Simulation summary

Sc2La2Si2O (space group I4/mmm, No. 139) was studied in DFT (r2SCAN), where its magnetic moment equals 1.64 μB/formula unit.
aluminium phosphate-31 (space group R-3, No. 148) was studied in DFT (r2SCAN), where its magnetic moment per formula unit equals 0.00 μB.
BaPtBi (space group P63/mmc) was studied in DFT (r2SCAN) (remark: the magnetic order is undecided), where its magnetic moment equals 0.2 μB/formula unit.
NaTlTeSe2 (space group Cmc21) was studied in r2SCAN+rVV10, where its net moment equals 0.00 μB/formula unit.
Within r2SCAN+rVV10, CsAsSO6 (space group Cmcm, No. 63) is found to have a total magnetic moment of 0.00 μB/formula unit.
Within hybrid DFT (HSE06), Ca2TiGeO6 (space group I4/m) is found to have a magnetic moment per formula unit of 0.00 μB.
Within r2SCAN+rVV10, BaSbSe2F (space group Pmn21, No. 31) is found to have a net magnetic moment of 0.00 μB per formula unit.
Ru7Hf4As6 (space group Im-3m, No. 229) was studied in DFT-PBE, where its total spin moment equals 0.00 μB/formula unit.
Within r2SCAN+rVV10, MnCd3S4 (space group P3m1, No. 156) is found to have a net magnetic moment of 0.00 μB/formula unit.
Cu4W3MoO16 (space group P1) was studied in r2SCAN+U, where its magnetic moment equals 0.00 μB per formula unit.
VPuNaCl6 (space group P-31c, No. 163) was studied in r2SCAN+U+rVV10, where its net moment equals 3.00 μB/formula unit.
Within r2SCAN+rVV10, thorium monoarsenide (space group Fm-3m, No. 225) is found to have a net moment of 0.00 μB per formula unit.
Within r2SCAN+rVV10, Be2LiKF6 (space group I4, No. 79) is found to have a net magnetic moment of 0.00 μB per formula unit.
CuBaO2I (space group Cmcm, No. 63) was studied in hybrid DFT (HSE06), where its magnetic moment equals 0.00 μB per formula unit.
GaCd3Ba (space group I4mm, No. 107) was studied in r2SCAN+rVV10, where its total spin moment per formula unit equals 0.00 μB.
ZnMg2As2 (space group P42/nmc, No. 137) was studied in hybrid DFT (HSE06), where its magnetic moment per formula unit equals 0.00 μB.